{"compound": "NiCoCrO4", "space_group": "P4122", "method": "r2SCAN+U", "heat capacity at 50 K and constant volume [J/(mol K)]": 10.5, "heat capacity at 100 K and constant volume [J/(mol K)]": 42.0, "heat capacity at 200 K and constant volume [J/(mol K)]": 100.1, "heat capacity at 298 K and constant volume [J/(mol K)]": 131.6, "heat capacity at 600 K and constant volume [J/(mol K)]": 161.7, "heat capacity at 1000 K and constant volume [J/(mol K)]": 169.4}
{"compound": "CaMgSn intermetallic", "space_group": "Pnma", "method": "r2SCAN meta-GGA", "convex hull distance ΔE_hull [meV/atom]": 0.0, "crystal binding energy relative to isolated atoms [eV per atom]": 3.00, "DOS(EF) [per eV per atom]": 0.04, "unrenormalized Sommerfeld coefficient γ0 [mJ/(mol K²)]": 0.27, "ρ_calc [g/cm^3]": 3.76, "formation energy E_f calculated with spin–orbit coupling (SOC) [eV per atom]": -0.651}
{"compound": "CaCu2", "space_group": "P6/mmm", "method": "r2SCAN meta-GGA", "convex hull distance ΔE_hull [meV/atom]": 41, "crystal binding energy relative to isolated atoms [eV per atom]": 3.36, "DOS(EF) [per eV per atom]": 0.39, "unrenormalized Sommerfeld coefficient γ0 [mJ/(mol K²)]": 2.76, "ρ_calc [g/cm^3]": 4.79}
{"compound": "NbTaSe2S2", "space_group": "Pm", "system": "2 + 2 superlattice", "method": "PBEsol+DMFT", "electronic specific heat coefficient [mJ/(mol K²)]": 8.634}